Computed values

| formula | symmetry | theory | result |
|---|---|---|---|
| BaMg4Au2 | P42/mnm, tetragonal | r2SCAN meta-GGA | interband ε2 at 0.5 eV 87; interband ε2 at 0.75 eV 46; interband ε2 at 1 eV 45; interband ε2 at 1.25 eV 37; interband ε2 at 1.5 eV 29; interband ε2 at 2 eV 18 |
| LaSc2Zn6 | P6/mmm, hexagonal | r2SCAN meta-GGA | interband ε2 at 3 eV 11; interband ε2 at 5 eV 9.2 |
| TaNb2Ga | P4/mmm | r2SCAN meta-GGA | interband ε2 at 0.5 eV 55; interband ε2 at 0.75 eV 42; interband ε2 at 1 eV 45; interband ε2 at 1.25 eV 45; interband ε2 at 1.5 eV 41; interband ε2 at 2 eV 28 |
| CaScZrPt2 | I-4m2, tetragonal | r2SCAN meta-GGA | interband ε2 at 3 eV 7.4; interband ε2 at 5 eV 9.5 |
| YZr4Ir5 | P4/mmm, tetragonal | r2SCAN meta-GGA | interband ε2 at 3 eV 14; interband ε2 at 5 eV 12 |
| La3Pd2PtSn3 | P-62m, hexagonal | r2SCAN meta-GGA | interband ε2 at 0.5 eV 14; interband ε2 at 0.75 eV 19; interband ε2 at 1 eV 28; interband ε2 at 1.25 eV 26; interband ε2 at 1.5 eV 29; interband ε2 at 2 eV 22 |
| CaScZn2 | P4/mmm, tetragonal | r2SCAN meta-GGA | interband ε2 at 3 eV 11; interband ε2 at 5 eV 4.6 |
| CaNiPtGe2 | I-4m2, tetragonal | r2SCAN meta-GGA | interband ε2 at 0.5 eV 63; interband ε2 at 0.75 eV 40; interband ε2 at 1 eV 22; interband ε2 at 1.25 eV 14; interband ε2 at 1.5 eV 10; interband ε2 at 2 eV 8.5 |